Simulation summary

Formula; Symmetry; Method; Result
LiTaO3; P4/mbm; DFT (PBEsol); "unit-cell volume 113.1 Å³; number of atoms in the cell 10; volume per atom 11.31 Å³"
AlGeO2(AsO4); P1; r2SCAN meta-GGA; "unit-cell volume (9 atoms) 123.4 Å³; volume per atom 13.71 Å³"
LiSrGa2AlN4; P42/m, no. 84; r²SCAN+rVV10; unit cell volume (Z = 4) 428.4 Å³
RuIrCu3Al5; Cm, no. 8; DFT (PBEsol); "cell volume V (20 atoms) 280.0 Å³; volume per atom 14.00 Å³"